Calculated properties

| compound | space group | functional | remark | result |
|---|---|---|---|---|
| Ca2Ga(CN2)2N | Pm | DFT (r2SCAN) | - | cell volume (20 atoms) 266.4 Å³ |
| Al2PAsO8 | Cmmm | PET-MAD-S 1.6 (machine-learned potential) | - | unit cell volume (Z = 2) 203.8 Å³ |
| Y2Sc3AlN6 | Cm | DFT (PBEsol) | - | unit cell volume 287.9 Å³; number of formula units Z 2 |
| SiSeS | P2/m | PET-OMat-S+D3(BJ) (machine-learned potential) | - | unit-cell volume (6 atoms) 118.8 Å³ |
| AuSbTe4 | P-3m1 | r²SCAN+D4 | - | cell volume V 344.9 Å³; number of atoms in the cell 12 |
| CsPbTlBr6 | P312 | hybrid DFT (HSE06) | - | unit cell volume (Z = 1) 400.3 Å³ |
| HfVN2 | P-6 | vdW-DF2 | - | volume of the conventional unit cell (12 atoms) 132.5 Å³ |
| CsMg4P2As | P4/mmm | PBEsol+D3(BJ) | - | unit cell volume (Z = 1) 191.3 Å³ |
| SrCoF4 | I41/a | r²SCAN+U | - | volume of the conventional unit cell 343.9 Å³; number of formula units Z 4; volume per atom 14.33 Å³ |
| CaAu2SiSe4 | I222 | DFT (r2SCAN) | - | unit cell volume (Z = 2) 424.3 Å³ |
| LiSrAlF6 (LiSAF) | - | SCAN | - | unit cell volume 225.2 Å³; number of formula units Z 2 |
| Sr2ZrTiO6 | Amm2 | DFT (r2SCAN) | - | unit cell volume 266.2 Å³; number of formula units Z 2 |
| AlS | P-3m1 | r²SCAN+rVV10 | - | cell volume V 87.80 Å³; number of formula units Z 2; volume per atom 21.95 Å³ |
| Mo3NiB3 | Cmcm | DFT (r2SCAN) | - | cell volume V 286.7 Å³; number of formula units Z 4; volume per atom 10.24 Å³ |
| SrLaNi10 | Pmmm | DFT (r2SCAN) | - | cell volume V (12 atoms) 168.7 Å³ |
| Sr7Mn7O19 | P2/m | r²SCAN+U | - | volume of the conventional unit cell (33 atoms) 394.3 Å³ |
| GeNF | Pca21 | r²SCAN+rVV10 | - | conventional cell volume (Z = 4) 149.8 Å³; volume per atom 12.48 Å³ |
| ZnAlAsSe | P-3m1 | r²SCAN+rVV10 | - | unit cell volume 184.9 Å³; number of formula units Z 2 |
| Y2SbO5 | P-1 | r²SCAN+rVV10 | - | volume of the unit cell 874.2 Å³; number of atoms in the cell 64; volume per atom 13.66 Å³ |
| BaYAg4 | C2/m | SG4 | - | volume of the conventional unit cell (12 atoms) 294.4 Å³; volume per atom 24.54 Å³ |
| Sc6NiPt3Cu6 | P-6 | PET-OMat-S (machine-learned potential) | - | unit cell volume 272.1 Å³; number of atoms in the cell 16 |
| CuNiO2 | P4/mmm | DFT (LDA) | doubtful | volume of the conventional unit cell (Z = 1) 34.36 Å³ |
| Mg2Pt2Al3 | C2/m | DFT (r2SCAN) | - | unit-cell volume (Z = 2) 240.0 Å³ |
| ScTlSnBr6 | P312 | DFT (r2SCAN) | - | cell volume V (Z = 1) 327.2 Å³ |